Mg-for-Ga/In substitution at the TiN(001)/In0.5Ga0.5As(001) heterointerface, 1.44×10¹⁴ per cm² / HSE06 hybrid DFT (remark: an idealized interface; the same calculation in r2SCAN failed its lab check on Si and Ge) / dopant energy on the Ga sublattice deep inside In0.5Ga0.5As, relative to the primary interface site 0.59 eV / energy on the Ga site in the fourth atomic layer of In0.5Ga0.5As relative to the main interface site 0.00 eV / E_rel (Ga site, In0.5Ga0.5As atomic layer 2, main interface site = 0) 0.07 eV